DFT results

r2SCAN+rVV10 run on AuSb2Te (space group R-3m, No. 166) finished: stiffness coefficient c11 = 99.9 GPa, stiffness coefficient c12 = 46.6 GPa, stiffness coefficient c13 = 70.4 GPa, stiffness coefficient c33 = 97.0 GPa, stiffness coefficient c44 = 34.8 GPa, stiffness coefficient c14 = 20.3 GPa
r2SCAN+U run on CrF5Sr (space group P212121, No. 19) finished: energy separation to the next valence band of the same spin = 0.00 eV
DFT-HSE06 run on Ni0.25Mn0.75O (space group Fm-3m, No. 225), random mixed crystal finished: computed bandgap energy = 2.94 eV
DFT-r2SCAN run on Cr4CuFeSe8 (space group F-43m, No. 216) finished: phonon mean free path at 50% cumulative lattice thermal conductivity at room temperature (BTE, r2SCAN) = 148.8 nm, four-phonon contribution to the total scattering rate of heat-carrying phonons at room temperature (BTE, r2SCAN) = 5.6 %